| compound | space group | theory | result |
|---|---|---|---|
| scandium orthoniobate | P-4m2, tetragonal | rev-vdW-DF2 | conventional cell volume 64.50 Å³; number of formula units Z 1 |
| calcium tin oxide | Pnma, orthorhombic | vdW-DF3-opt2 | conventional cell volume 249.6 Å³; number of atoms in the cell 20; volume per atom 12.48 Å³ |
| BP | P63/mmc | rev-vdW-DF2 | conventional cell volume (Z = 2) 63.65 Å³ |
| Ga3Ru2Ti3 | P-62m, hexagonal | MACE-MPA-0 (machine-learned potential) | conventional cell volume 123.8 Å³; number of formula units Z 1 |
| Al2GaInSb4 | Cm, monoclinic | PET-OMat-S (machine-learned potential) | conventional cell volume 506.7 Å³; number of formula units Z 2 |
| SnCaBaSb2 | Cmc21, orthorhombic | r²SCAN+rVV10 | conventional cell volume 698.8 Å³; number of formula units Z 4; volume per atom 34.94 Å³ |
| WNbSi4 | Cmmm, orthorhombic | DFT-PBE | conventional cell volume 170.3 Å³; number of atoms in the cell 12 |
| LaSiO3F | P-62m, hexagonal | SevenNet-l3i5 (machine-learned potential) | conventional cell volume 253.5 Å³; number of formula units Z 3 |
| Pb5InAg | P4/mmm, tetragonal | DFT-HSE06 | conventional cell volume (Z = 1) 209.2 Å³; volume per atom 29.89 Å³ |
| Na2Ra | Fd-3m | DFT-r2SCAN | conventional cell volume 1196 Å³; number of atoms in the cell 24; volume per atom 49.83 Å³ |
| NiCu3Ca8 | Pm, monoclinic | DFT-PBEsol | conventional cell volume 345.6 Å³; number of atoms in the cell 12 |
| LaK3Br6 | Fm-3m, cubic | DFT-r2SCAN | conventional cell volume 1724 Å³; number of atoms in the cell 40 |
| ZrYB4 | P6/mmm, hexagonal | DFT-PBEsol | conventional cell volume 65.30 Å³; number of formula units Z 1 |
| ZnAu2SiTe4 | I-4, tetragonal | DFT-HSE06 | conventional cell volume (16 atoms) 468.5 Å³ |
| Ba4N | P-1, triclinic | r²SCAN+rVV10 | conventional cell volume (10 atoms) 482.2 Å³; volume per atom 48.22 Å³ |
| Bi2Sb4Se4Te5 | Cm, monoclinic | r²SCAN+D3(BJ) | conventional cell volume (30 atoms) 929.8 Å³ |
| ZnBa2O3 | P-3m1, trigonal | SevenNet-l3i5 (machine-learned potential) | conventional cell volume (Z = 1) 105.7 Å³ |
| CrFe2O3F3 | R-3, rhombohedral | r²SCAN+U | conventional cell volume (hexagonal axes, 108 atoms) 1253 Å³; volume per atom 11.60 Å³ |
| germanium monoselenide | I4/m, tetragonal | vdW-DF-C09 | conventional cell volume 444.4 Å³; number of atoms in the cell 16 |
| ZnIr2Hf | Fm-3m, cubic | DFT (LDA) | conventional cell volume 236.8 Å³; number of atoms in the cell 16 |
| Mn9SiGe2 | P-3m1, trigonal | r²SCAN+rVV10 | conventional cell volume 156.8 Å³; number of atoms in the cell 12 |
| Pd2ScYSb2 | Pm, monoclinic | DFT-r2SCAN | conventional cell volume (Z = 4) 539.5 Å³ |
| Sc5AsS4 | C2/m, monoclinic | r²SCAN+rVV10 | conventional cell volume 361.6 Å³; number of formula units Z 2; volume per atom 18.08 Å³ |
| Pb2SrCl6 | I4/mmm | DFT (LDA) | conventional cell volume 527.0 Å³; number of formula units Z 2; volume per atom 29.28 Å³ |